Calculated properties

crystal & space group & method & energy above hull [meV/atom] & cohesive energy [eV/atom] & states at Fermi level [per eV per atom] & unenhanced Sommerfeld coefficient [mJ/(mol K²)] & density [g/cm³] \\
\hline
hexagonal CaRh$_{3}$GeSi & P$\bar{6}$m2 & DFT-r2SCAN & 27 & 5.35 & 0.30 & 4.26 & 7.50 \\